DFT results

- La5Y3O12 (I212121): HSE06 ion-clamped dielectric constant 3.68, RI 1.92, birefringence Δn 0.003, sub-gap reflectivity R 0.099, electronic part of the polarisability (α_el) 38.5 Å³ per formula unit
- zirconium selenite (P21/c, monoclinic): r2SCAN ion-clamped dielectric constant 3.50, ε_ion 10.2, RI 1.87, birefringence Δn 0.168, sub-gap reflectivity R 0.092, electronic part of the polarisability (α_el) 15.6 Å³ per formula unit